Calculated properties

## orthorhombic WVAs2 [Pmc21]
r2SCAN meta-GGA results
unit cell volume (Z = 2): 125.8 Å³
volume per atom: 15.73 Å³

## YGa3N4 [Pmm2]
HSE06 hybrid DFT results
unit cell volume: 102.7 Å³
number of atoms in the cell: 8

## trigonal Zr2NbO6 [P-3m1]
MACE-MPA-0 (machine-learned potential) results
unit cell volume: 100.1 Å³
number of atoms in the cell: 9

## triclinic TiZnCu2S2Se2 [P1]
GGA-PBEsol results
unit cell volume (Z = 1): 158.9 Å³
volume per atom: 19.86 Å³

## triclinic NbHfO4 [P-1]
SCAN results
unit cell volume: 134.9 Å³
number of atoms in the cell: 12

## orthorhombic AlInZn3N4 [Pca21]
r2SCAN meta-GGA results
unit cell volume (Z = 8): 874.8 Å³

## Mg9In2O12 [C2/m]
r2SCAN meta-GGA results
unit cell volume: 470.1 Å³
number of formula units Z: 2
volume per atom: 10.22 Å³

## Mg4GeSe3S2 [Cm]
GGA-PBEsol results
unit cell volume: 390.5 Å³
number of formula units Z: 2

## η2-CuAl
GGA-PBE results
unit cell volume (20 atoms): 282.7 Å³

## rhombohedral Mo2N [R-3m]
MACE-MPA-0 (machine-learned potential) results
unit cell volume (hexagonal axes): 106.7 Å³
number of atoms in the cell: 9

## tetragonal RhCoTi2 [P4/mmm]
r2SCAN meta-GGA results
unit cell volume: 56.64 Å³
number of formula units Z: 1
volume per atom: 14.16 Å³

## orthorhombic PbSi9 [Imm2]
PET-OMAD-S (machine-learned potential) results
unit cell volume: 430.3 Å³
number of formula units Z: 2

## monoclinic FeCeC2 [Cc]
r2SCAN meta-GGA results
unit cell volume (Z = 4): 207.5 Å³

## orthorhombic Ga2RuY [Pnma]
r2SCAN meta-GGA results
unit cell volume: 296.2 Å³
number of formula units Z: 4

## monoclinic Al2AuPt [P21/c]
HSE06 hybrid DFT results
unit cell volume: 261.1 Å³
number of formula units Z: 4

## β-MgPd3 [Pm-3m]
r2SCAN+rVV10 results
unit cell volume: 60.18 Å³
number of atoms in the cell: 4
volume per atom: 15.04 Å³

## rhombohedral RuRh7Mn6La2O24 [R-3]
HSE06 hybrid DFT results
unit cell volume (hexagonal axes, 120 atoms): 1259 Å³

## Au3Sn [P63/mmc]
r2SCAN meta-GGA results
unit cell volume: 154.8 Å³
number of formula units Z: 2
volume per atom: 19.35 Å³

## Rb2Sc2NpSe6 [C2/m]
r2SCAN+rVV10 results
unit cell volume (Z = 2): 667.3 Å³
volume per atom: 30.33 Å³

## trigonal Zn5MgTe6 [P3m1]
MACE-MPA-0+D3(BJ) (machine-learned potential) results
unit cell volume: 353.4 Å³
number of formula units Z: 1
volume per atom: 29.45 Å³

## KH2S3 [P1]
r2SCAN+rVV10 results
unit cell volume (12 atoms): 245.4 Å³

## tetragonal Ni2RuIrSi2 [P4mm]
GGA-PBEsol results
unit cell volume (Z = 1): 72.47 Å³

## VSiGe [P3212]
PET-MAD-S 1.6 (machine-learned potential) results
unit cell volume: 120.0 Å³
number of atoms in the cell: 9
volume per atom: 13.33 Å³

## cubic CuDyRb2Cl6 [Fm-3m]
GGA-PBEsol results
unit cell volume (Z = 4): 1051 Å³

## rhombohedral RhCo3Y2 [R-3m]
DFT-LDA results
remark: not the ground state; doubtful
unit cell volume (hexagonal axes): 261.8 Å³
number of formula units Z: 3

## Ca2MgNAs [P4/mmm]
DFT-LDA results
unit cell volume: 91.14 Å³
number of formula units Z: 1
volume per atom: 18.23 Å³

## monoclinic ZnNdB5O10 [P21/c]
r2SCAN meta-GGA results
unit cell volume: 624.2 Å³
number of atoms in the cell: 68
volume per atom: 9.180 Å³

## hexagonal IrBa3C3N3 [P63/m]
GGA-PBEsol results
unit cell volume: 417.6 Å³
number of atoms in the cell: 20

## bismite (Bi2O3)
r2SCAN meta-GGA results
unit cell volume: 334.0 Å³
number of formula units Z: 4

## rhombohedral Ti2LaLiO6 [R3]
SevenNet-l3i5 (machine-learned potential) results
unit cell volume (hexagonal axes): 351.1 Å³
number of formula units Z: 3

## Ru3Co [Imm2]
PET-OMat-S (machine-learned potential) results
unit cell volume (8 atoms): 104.2 Å³

## rhombohedral B6P [R-3m]
MACE-MPA-0 (machine-learned potential) results
unit cell volume (hexagonal axes): 379.1 Å³
number of formula units Z: 6